First-principles data

Crystal  Space group  Case  Theory  Remark  Result
Cl1 Er1 Mo1 O4  C2/m, No. 12  small electron polaron  r2SCAN  -  trapping energy 0.76 eV; trap level below the conduction band edge 2.01 eV; lattice deformation energy 1.25 eV; hopping barrier 0.52 eV
beta-Si3N4  P63/m  C on Si's site next to O on N's site  HSE06  C_Si–O_N(-7) can rearrange into a lower defect; the host may rearrange around C_Si–O_N(-7); C_Si–O_N(-7) may not be converged; some electrons of C_Si–O_N(-7) may be the host's own  net magnetic moment of the defect with charge -7 0 Bohr magnetons
Cr4Ga  I4/m  -  r2SCAN  -  volume 12 Å3/atom
Ba2 Ir1 O6 Sr1  Fm-3m, No. 225  -  r2SCAN  -  mean local plus induced spin moment per Ir atom 2.84 Bohr magnetons